First-principles data

YInN2 (Pmma); a thermal average over PBEsol's bands (fitted to HSE06's); electron conductivity effective mass (HSE06) 0.227 m_0